Simulation summary

According to r²SCAN, Au3Pd2Mg3 (#47) has a density of states at the Fermi energy of 0.32 per eV per atom.